Within DFT (r2SCAN), Ca4Rh9Pb3B2 (P-6m2, no. 187) is found to have a density ρ of 9.08 g/cc, an E_coh of 4.79 eV per atom and a total density of states (TDOS) at EF of 0.382 per eV per atom.
Within DFT (r2SCAN), KTlH2S2 (I4/m, no. 87) is found to have a density ρ of 4.05 g/cc, an energy relative to competing phases of 7 meV per atom and an E_coh of 2.85 eV per atom.
orthorhombic CaVO3 was studied in r2SCAN+U+rVV10, where its density ρ equals 4.32 g/cc and its energy relative to competing phases equals -23 meV per atom. In the lab, it shows a density of 4.291 g/cm³ (perovskite type, X-ray cell volume).
LiPtIn (Fdd2, no. 43) was studied in DFT (r2SCAN), where its density ρ equals 10.89 g/cc, its energy relative to competing phases equals 69 meV per atom, its E_coh equals 3.80 eV per atom and its total density of states (TDOS) at EF equals 0.27 per eV per atom.
Within DFT (r2SCAN), NaCuFe2O4 (C2, no. 5) is found to have a density ρ of 3.98 g/cc and an E_coh of 4.67 eV per atom.
NaBiSe2 (R-3m) was studied in r2SCAN+rVV10, where its density ρ equals 6.14 g/cc, its energy relative to competing phases equals -77 meV per atom and its E_coh equals 3.13 eV per atom. Measurements on NaBiSe2 (NaCl type, disordered cations, Fm-3m) find a density of 6.4 g/cm³ (powder, pycnometer).
Cs3Bi2Cl9 (P-3m1, no. 164) was studied in r2SCAN+rVV10, where its density ρ equals 4.08 g/cc, its energy relative to competing phases equals -10 meV per atom and its E_coh equals 3.17 eV per atom. As measured, Cs3Bi2Cl9 (Pnma) has a density of 3.848 g/cm³ (298 K).
PbTeO3 (Cc, no. 9) was studied in DFT (r2SCAN), where its density ρ equals 6.87 g/cc, its energy relative to competing phases equals 17 meV per atom and its E_coh equals 3.92 eV per atom. Experimentally, PbTeO3 (monoclinic) has a density of 7.282 g/cm³ (X-ray density).
monoclinic WO3 (P21/c, no. 14) was studied in DFT (r2SCAN), where its density ρ equals 7.18 g/cc, its energy relative to competing phases equals -48 meV per atom and its E_coh equals 6.44 eV per atom. Measurements on it find a density of 7.27 g/cm³ and a cohesive energy of 2439.8 kJ/mol (standard enthalpy of atomisation at 298 K).
Na2Nb2TeS3 (R3m, no. 160) was studied in DFT (r2SCAN), where its density ρ equals 4.84 g/cc, its energy relative to competing phases equals 45 meV per atom and its E_coh equals 4.49 eV per atom.
Within r2SCAN+rVV10, CsMn2Zn2As3 (P4mm, no. 99) is found to have a density ρ of 5.42 g/cc, an energy relative to competing phases of -2 meV per atom and an E_coh of 3.02 eV per atom.
Re2O4Cl5 (P1, no. 1) was studied in r2SCAN+rVV10, where its density ρ equals 4.28 g/cc, its energy relative to competing phases equals 6 meV per atom and its E_coh equals 4.34 eV per atom.
Within DFT (r2SCAN), L12 TaRh3 is found to have a density ρ of 14.10 g/cc, an E_coh of 6.72 eV per atom and a total density of states (TDOS) at EF of 0.47 per eV per atom.
Within DFT (r2SCAN), Ce2MgOs (P4/mmm, no. 123) is found to have a density ρ of 8.45 g/cc, an E_coh of 4.53 eV per atom and a total density of states (TDOS) at EF of 1.62 per eV per atom.
Within DFT (r2SCAN), Lu3AlN (Pm-3m, no. 221) is found to have a density ρ of 9.60 g/cc, an energy relative to competing phases of -34 meV per atom, an E_coh of 5.33 eV per atom and a total density of states (TDOS) at EF of 0.38 per eV per atom.
BaAgSb (P63/mmc, no. 194) was studied in r2SCAN+rVV10, where its density ρ equals 6.52 g/cc, its energy relative to competing phases equals -107 meV per atom and its E_coh equals 3.66 eV per atom.
Within DFT (PBE), Ni2InSe3 (R-3m, no. 166) is found to have a density ρ of 6.09 g/cc, an energy relative to competing phases of 71 meV per atom, an E_coh of 3.59 eV per atom and a total density of states (TDOS) at EF of 0.05 per eV per atom.
Within DFT (PBEsol), LiSn2 (P4/mmm) is found to have a density ρ of 6.03 g/cc and a total density of states (TDOS) at EF of 0.39 per eV per atom.
LiZr2N3 (R-3m, no. 166) was studied in DFT (r2SCAN), where its density ρ equals 5.13 g/cc.
Within DFT (r2SCAN), Zr2CuAl3 (P63/mmc, no. 194) is found to have a density ρ of 5.36 g/cc, an energy relative to competing phases of -24 meV per atom, an E_coh of 4.91 eV per atom and a total density of states (TDOS) at EF of 0.48 per eV per atom.
α-Ga4GeO8 was studied in DFT (r2SCAN), where its density ρ equals 5.65 g/cc, its energy relative to competing phases equals 1 meV per atom and its E_coh equals 4.94 eV per atom.
Within DFT (r2SCAN), rhombohedral BiAlO3 (R3c, no. 161) is found to have a density ρ of 8.47 g/cc, an energy relative to competing phases of 53 meV per atom and an E_coh of 5.14 eV per atom. Measurements on it find a density of 8.201 g/cm³ (perovskite, from unit-cell volume).
NbO2Cl (P21/m, no. 11) was studied in r2SCAN+D4, where its density ρ equals 3.60 g/cc and its energy relative to competing phases equals 16 meV per atom.
FeNi3Be4 (P4/mmm, no. 123) was studied in DFT (r2SCAN), where its density ρ equals 6.34 g/cc, its energy relative to competing phases equals 53 meV per atom, its E_coh equals 4.57 eV per atom and its total density of states (TDOS) at EF equals 0.23 per eV per atom.